- Al₃As₂P in No. 119, under 2 GPa: HSE06 hybrid DFT calculated band gap 2.1 eV
- BaCuSSe₂Sm in No. 63: r²SCAN+rVV10 shifted to the HSE06 gap (remark: 4f levels left out) calculated onset above band gap 0.72 eV, onset of direct absorption at 10 per μm 3.50 eV, direct absorption at 589 nm 0.00 per μm, efficiency of an ideal solar cell 0.5 μm thick by direct absorption 9.1 %
- P₂Pd₈Sr in No. 12: r2SCAN meta-GGA plasma frequency 3.78 eV, rms Fermi velocity 5.01 ×10⁵ m/s, resistivity times mean free path 18.2 ×10⁻¹⁶ Ω m², lowest plasma frequency 2.89 eV, highest plasma frequency 4.43 eV, resistivity times mean free path along best axis 14.3 ×10⁻¹⁶ Ω m²
- BaRbS₄V in No. 11: r²SCAN+rVV10 mean Bader charge (Rb) 0.84 e, mean Bader charge (Ba) 1.49 e, mean Bader charge (V) 1.60 e, mean Bader charge (S) -0.98 e